Calculated properties

1. Ni15Ti4O24 (#164): r²SCAN+U shifted to the HSE06 gap onset of direct absorption at 1 per μm 3.06 eV, calculated onset above band gap 0.27 eV, onset of direct absorption at 10 per μm 3.76 eV, direct absorption at 589 nm 0.00 per μm, efficiency of an ideal solar cell 0.5 μm thick by direct absorption 3.7 %
2. Ba9Nb2O(CN2)N8 (#2): r²SCAN shifted to the HSE06 gap onset of direct absorption at 1 per μm 2.87 eV, calculated onset above band gap 0.12 eV, onset of direct absorption at 10 per μm 3.16 eV, direct absorption at 589 nm 0.00 per μm, efficiency of an ideal solar cell 0.5 μm thick by direct absorption 6.2 %
3. Rb2Si2S5 (#15): r²SCAN+rVV10 shifted to the HSE06 gap onset of direct absorption at 1 per μm 4.64 eV, calculated onset above band gap 0.26 eV, onset of direct absorption at 10 per μm 5.03 eV, direct absorption at 589 nm 0.00 per μm, efficiency of an ideal solar cell 0.5 μm thick by direct absorption 0.0 %
4. AgCNH2S2 (#122): r²SCAN shifted to the HSE06 gap onset of direct absorption at 1 per μm 3.13 eV, calculated onset above band gap 0.17 eV, onset of direct absorption at 10 per μm 3.59 eV, direct absorption at 589 nm 0.00 per μm, efficiency of an ideal solar cell 0.5 μm thick by direct absorption 3.2 %
5. Rb2SbO(OH)5 (#2): r²SCAN shifted to the HSE06 gap onset of direct absorption at 1 per μm 5.13 eV, calculated onset above band gap 0.16 eV, onset of direct absorption at 10 per μm 6.31 eV, direct absorption at 589 nm 0.00 per μm, efficiency of an ideal solar cell 0.5 μm thick by direct absorption 0.0 %